formula	symmetry	case	method	remark	me* [m_0]
AgPuTe2	P-42_1m	-	r2SCAN+rVV10	-	4.40
Li4Ba2SrCaP4	C2/m	under uniaxial strain of -1.5% in the [100] direction	DFT-PBEsol	doubtful	0.43
Sr3Mn2Cu2As4	P-3m1	-	DFT-r2SCAN	-	1.10
Na2AlBSe4	I-4	-	vdW-DF2	-	0.23
Li2Pb2NpO6	P-3	-	r2SCAN+rVV10	-	1.60
Pb2ZrO2Se2	I4/mmm	+2% uniaxial strain along [110]	DFT-r2SCAN	-	0.29
LiAc3Cr2O9	C2	-	r2SCAN+U	-	19.00
Y2PdZnO6	R-3	-	DFT-r2SCAN	-	2.22
ordered Ga0.5Sc0.5N	P-3m1	-	DFT-HSE06	-	0.25
CaCoN	P4_2/mmc	-	DFT-r2SCAN	-	0.28
CaZn2As2	P-3m1	-2% (0001) biaxial strain	DFT-r2SCAN	-	0.30
Rb2InH5	I4mm	-	DFT-r2SCAN	-	0.71
C10H12CdO8	C2/c	-	r2SCAN+rVV10	-	12.00
LiK2AgO2	I4/mmm	-	PBEsol+D3	-	1.16
Ti3Pd4As4	I-42m	-	DFT-r2SCAN	-	1.00
C8H10N6O2	P2_1/c	-	r2SCAN+rVV10	-	19.00
SrLa2SnN4	Cmcm	-	DFT-r2SCAN	-	0.33
Ba6SnO8	Fm-3m	-	DFT-HSE06	-	0.43
Li3NbV2Co3Al3	Imm2	-	DFT-PBEsol	doubtful: the gap is so narrow that the bands may be inverted	0.43
K2AuCuTe2	C2/m	-	r2SCAN+D4	-	0.35
NbON	Fdd2	-	DFT-r2SCAN	-	0.72
SnTiSiGeO7	P1	-	DFT-r2SCAN	doubtful	3.69
C6H5NO3	P21/m	at 2 GPa	r2SCAN+D3(BJ)-ATM	-	1.70
Li7TaO6	R3	+1% biaxial strain parallel to (10-10), zero out-of-plane strain	DFT (LDA)	doubtful: the differences between the cells may be largely numerical noise or rounding	2.20